Compound  Symmetry  Functional  Result
Y₃RuAu₂  P4/mmm, no. 123  PET-OMat-S (machine-learned potential)  unit-cell volume (6 atoms) 132.6 Å³
Ti₆Mo₂CuNi₃  I4mm, no. 107  HSEsol  unit cell volume (24 atoms) 334.5 Å³
Co₂(OH)₃Cl  C2/m, no. 12  r²SCAN+U  cell volume V (Z = 4) 392.8 Å³
HfSiO₄  P321, no. 150  LDA  cell volume 235.9 Å³; number of atoms in the cell 12
rock-salt KH  -  PBE+D3  cell volume V (8 atoms) 179.5 Å³; volume per atom 22.44 Å³
AlBNAs  Pmm2, no. 25  PET-MAD-S 1.6 (machine-learned potential)  volume of the conventional unit cell 47.92 Å³; number of formula units Z 1; volume per atom 11.98 Å³
Ti₆In₂H  Fm3̄m, no. 225  r²SCAN  unit cell volume 581.8 Å³; number of atoms in the cell 36; volume per atom 16.16 Å³
beryllonite (NaBePO₄)  P2₁/c, no. 14  PBE+D3  unit-cell volume (Z = 12) 901.3 Å³; volume per atom 10.73 Å³
alpha-BiFeO₃  -  GGA-PBEsol  volume of the conventional unit cell (hexagonal axes, 30 atoms) 363.6 Å³; volume per atom 12.12 Å³
Cr3Ir  Pm-3n  HSE  unit cell volume (Z = 2) 115.3 Å³; volume per atom 14.41 Å³
Fe₈In  C2/m, no. 12  r²SCAN  unit cell volume 230.4 Å³; number of formula units Z 2; volume per atom 12.80 Å³
Na₂CdSiS₂Se₂  Fmm2, no. 42  HSE  volume of the unit cell 839.2 Å³; number of formula units Z 4
Na₂CdSnS₄  C2, no. 5  r²SCAN  volume of the unit cell (Z = 2) 428.8 Å³; volume per atom 26.80 Å³
Li₂CrPoO₆  R3, no. 146  r²SCAN  conventional cell volume (hexagonal axes) 334.5 Å³; number of atoms in the cell 30
ScTiIrO₆  P3̄1c, no. 163  r²SCAN  volume of the unit cell 201.1 Å³; number of atoms in the cell 18; volume per atom 11.17 Å³
orthorhombic LaInO₃  -  SevenNet-0+D3(BJ) (machine-learned potential)  unit cell volume 284.0 Å³; number of formula units Z 4